First-principles data

In2SbSe (C2/m) by BEEF-vdW → cell volume V 226.2 Å³, number of formula units Z 2
anti-ReO3 copper nitride by MACE-MPA-0 (machine-learned potential) → unit cell volume 55.56 Å³, number of atoms in the cell 4, volume per atom 13.89 Å³
InBSb2 (P3m1) by DFT (r2SCAN) → cell volume (4 atoms) 104.2 Å³
LaNiB (P4/nmm) by DFT (r2SCAN) → volume of the conventional unit cell (6 atoms) 110.9 Å³
FeMo2O4 (I41/amd) by r2SCAN+U → volume of the conventional unit cell 341.0 Å³, number of atoms in the cell 28, volume per atom 12.18 Å³
Pd8InSb2 (C2/m) by DFT (r2SCAN) → cell volume (Z = 2) 368.3 Å³
TlCu2Se2 (I4/mmm) by r2SCAN+rVV10 → unit-cell volume (Z = 2) 206.7 Å³
Ba2Pt4Ge5 (Cmcm) by DFT (r2SCAN) → unit cell volume (Z = 4) 950.8 Å³